According to r2SCAN+rVV10 with HSE06 band edges, RbF(100) on top of Bi$_2$In$_4$S$_9$(101), fit 2 has a VBO (RbF − Bi$_2$In$_4$S$_9$) of -2.49 eV and a CBO (RbF − Bi$_2$In$_4$S$_9$) of 2.95 eV.